Simulation summary

r2SCAN+rVV10 predicts that C10H14CoN8O2 (P-1, No. 2) has a shear modulus G of 7.5 GPa, an E of 19.6 GPa, a Poisson coefficient of 0.31, a ρ of 1.67 g/cm³, a bulk modulus of elasticity of 15.0 GPa and a universal anisotropy index A^U of 3.2. r2SCAN+U gives CrNa3O4 (P21, No. 4) a net magnetic moment μ of 0.1 Bohr magnetons per atom. r2SCAN+rVV10 predicts that Sn6Bi2Se9 (Cmcm, No. 63) has a valence-band separation Ev1 − Ev2 of 0.00 eV. PBE0 predicts that a Be atom occupying an Al lattice site neighboring a Sc atom occupying an Al lattice site in 2H-AlN has an Eb ((Be_Al-Sc_Al)[0] from Be_Al[0] + Sc_Al[0], energy cost of separating the pair) of 0.09 eV and an Eb ((Be_Al-Sc_Al)[-1] from Be_Al[-1] + Sc_Al[0], energy cost of separating the pair) of 0.10 eV. r2SCAN+U gives Mg2FeO5B (Pbam, No. 55) (remark: without LO-TO splitting) a top zone-centre optical mode of 1345 cm^-1. r2SCANh predicts that Al2Be3Si6O18 beryl has an aggregate shear modulus of 80.8 GPa, an E_iso of 212 GPa, an effective isotropic Poisson ratio of 0.314, a single-crystal elastic constant C11 of 320 GPa, a single-crystal elastic constant C12 of 136 GPa and a single-crystal elastic constant C13 of 127 GPa. Experiment gives it a shear modulus of 79.2 GPa (beryl, 298 K, Voigt-Reuss-Hill average), a Poisson's ratio of 0.309 (beryl, single crystal, 298 K, sample of density 2.698 g/cm3, Hill average from single-crystal elastic constants, ultrasonic pulse), a C11 of 304.2 GPa (beryl, single crystal, 298 K), a C12 of 123.8 GPa (beryl, single crystal, 298 K) and a C13 of 118.5 GPa (hexagonal, single crystal, 298 K). r²SCAN predicts that RuNa3H7 (P42/mnm, No. 136) has a minimum Ru–H interatomic distance of 1.63 Å and a minimum Na–H interatomic distance of 2.19 Å. HSE06 gives C26H22N4O6 (P-1, No. 2) a calculated Eg of 2.7 eV.